Calculated properties

At the revPBE+D3 level, gamma-Ni shows a unit cell volume (4 atoms) of 41.52 Å³.
According to PET-OMat-S (machine-learned potential), CaPb2TeO6 [C2/m, #12] has a unit cell volume (20 atoms) of 295.4 Å³.